DFT results

monoclinic vanadium chromium silicide VCrSi$_{4}$ (space group C2/m, no. 12); r2SCAN meta-GGA; CIELAB lightness L* 73; a* -3; yellowness (b*) -3; chroma in the CIE L*a*b* colour space 4
orthorhombic La-Mg-Pd compound LaMgPd$_{2}$ (space group Pmmn, no. 59); r2SCAN meta-GGA; electronic DOS at the Fermi energy 0.43 per eV per atom